First-principles data

r²SCAN+rVV10 predicts that Bi₄GeS₇ (Cm, No. 8) has a main component Vzz of the EFG tensor at Ge of -3.94 ×10²¹ V/m², an EFG asymmetry parameter η at the Ge site of 0.11, a Ge NQCC (absolute value) of 18.7 MHz and a max. NQR freq. (Ge) of 3.11 MHz.

r²SCAN gives CGa₂Sc₆ (Fm3̄m, No. 225) a main component Vzz of the EFG tensor at Sc of -6.07 ×10²¹ V/m², an EFG asymmetry parameter η at the Sc site of 0.00, a Sc NQCC (absolute value) of 32.3 MHz, a max. NQR freq. (Sc) of 6.92 MHz, a main component Vzz of the EFG tensor at Ga of 0.00 ×10²¹ V/m² and a main component Vzz of the EFG tensor at C of 0.00 ×10²¹ V/m².

r²SCAN gives MgCrB14 (Imma) a main component Vzz of the EFG tensor at Mg of 1.58 ×10²¹ V/m², an EFG asymmetry parameter η at the Mg site of 0.81, a Mg NQCC (absolute value) of 7.61 MHz, a max. NQR freq. (Mg) of 2.08 MHz, a main component Vzz of the EFG tensor at Cr of -5.52 ×10²¹ V/m² and an EFG asymmetry parameter η at the Cr site of 0.28.

r²SCAN+rVV10 predicts that Ca₂LaSe₃ (Immm, No. 71) has a main component Vzz of the EFG tensor at Ca of 0.32 ×10²¹ V/m², an EFG asymmetry parameter η at the Ca site of 0.14, a Ca NQCC (absolute value) of 0.317 MHz, a max. NQR freq. (Ca) of 0.068 MHz, a main component Vzz of the EFG tensor at La of 1.28 ×10²¹ V/m² and an EFG asymmetry parameter η at the La site of 0.36.

r²SCAN gives F₅NaNbORb₂ (I4mm, No. 107) a main component Vzz of the EFG tensor at O of -4.70 ×10²¹ V/m², an EFG asymmetry parameter η at the O site of 0.00, an O NQCC (absolute value) of 2.91 MHz and a max. NQR freq. (O) of 0.873 MHz.

r²SCAN predicts that Ge₁₃PSi₁₇Zn (P1, No. 1) has a main component Vzz of the EFG tensor at Zn of 1.61 ×10²¹ V/m², an EFG asymmetry parameter η at the Zn site of 0.88, a Zn NQCC (absolute value) of 4.74 MHz, a max. NQR freq. (Zn) of 1.28 MHz, a main component Vzz of the EFG tensor at P of -6.11 ×10²¹ V/m² and an EFG asymmetry parameter η at the P site of 0.17.

r²SCAN predicts that Hf₂Rh₉Ti (P4/mmm, No. 123) has a main component Vzz of the EFG tensor at Ti of -0.21 ×10²¹ V/m², an EFG asymmetry parameter η at the Ti site of 0.00, a Ti NQCC (absolute value) of 1.24 MHz and a max. NQR freq. (Ti) of 0.265 MHz.

r²SCAN predicts that Fe2Zn11 (I-43m) has a main component Vzz of the EFG tensor at Fe of 2.77 ×10²¹ V/m² and an EFG asymmetry parameter η at the Fe site of 0.00.